First-principles data

compound & symmetry & case & method & result \\
\hline
silver titanium oxide Ag$_{2}$TiO$_{3}$ & C2/c & - & Meep, on r2SCAN with the gap of HSE06 & efficiency η of a metalens zone (λ = 365 nm) 37.9 % \\
CaRuSn intermetallic & P4/nmm & - & HSE06 & calculated band gap 0.00 eV \\
potassium copper mercury bromide K$_{2}$Cu$_{2}$HgBr$_{6}$ & C2/m & - & r2SCAN+rVV10 & electron occupation of the 3p subshell per potassium atom 6.0; centre of gravity of the occupied K 3p states with respect to the top of the valence band -13.62 eV; electron occupation of the 3d subshell per copper atom 9.8; centre of gravity of the occupied Cu 3d states with respect to the top of the valence band -1.25 eV; electron occupation of the 5d subshell per mercury atom 10; centre of gravity of the occupied Hg 5d states with respect to the top of the valence band -6.85 eV \\
AlZr$_{2}$N MAX phase & - & - & r2SCAN & mean Bader atomic volume of zirconium 14.7 Å3; mean Bader atomic volume of aluminum 24.0 Å3; mean Bader atomic volume of nitrogen 12.3 Å3 \\
C$_{14}$H$_{4}$S$_{12}$ & P$\bar{1}$ & - & HSE06 & calculated min. direct gap 2.02 eV; calculated E$_{g}$ (with SOC) 1.98 eV \\
Nb7B6C3 & Cmmm & - & r2SCAN & volume-specific absorption cross-section σ$_{abs}$/V of a small sphere in H₂O (400–700 nm) 10 μm²/μm³; volume-specific absorption cross-section σ$_{abs}$/V of a small sphere in H₂O (700–1350 nm) 4.0 μm²/μm³ \\
potassium lithium magnesium bromide KLiMgBr$_{4}$ & P2$_{1}$/m & - & r2SCAN+rVV10 & hole effective mass along the b axis 0.62 m₀; hole effective mass at 4° from the a axis 4.9 m₀; effective hole mass along a direction tilted 4° from the normal to the a–b plane 35 m₀ \\
Sc$_{2}$AuIn intermetallic & P4/mmm & - & r2SCAN & d$_{NN}$(Sc–Au) 2.92 Å; d$_{NN}$(Sc–In) 3.10 Å \\
Pr3GaTe2 & C2/m & (10-1) surface & r2SCAN+rVV10 & electron work function 3.52 eV \\
C$_{16}$H$_{12}$N$_{6}$Pd & P2$_{1}$/c & - & r2SCAN+rVV10 & d$_{NN}$(C–H) 1.08 Å; smallest nitrogen–nitrogen separation d$_{min}$ 1.33 Å; d$_{NN}$(C–N) 1.34 Å; d$_{NN}$(Pd–N) 2.01 Å \\
tungsten chromium phosphide WCrP & Pnma & - & r2SCAN & bulk modulus K 247 GPa \\
CaYCu2Ga4 & Amm2 & - & r2SCAN & density 6.265 g/cm3; mean distance to the closest neighbouring atom 2.651 Å; a 6.555 Å; b 4.281 Å; length of lattice vector c 10.11 Å; mean first-shell distance at the Cu site 2.803 Å \\